With r²SCAN, we obtain for Y$_3$GaSe$_2$ (yttrium gallium selenide) in #71 (remark: metallic, and in good metals electrons carry most of the heat) a B/G of 1.56, a longitudinal acoustic velocity of 4.91 km s⁻¹, a S-wave velocity V$_S$ of 2.89 km s⁻¹, a mean acoustic wave velocity of 3.20 km s⁻¹, a T$_D$ of 327 K and a minimal lattice thermal conductivity (k$_{min}$) of 0.70 W m⁻¹ K⁻¹.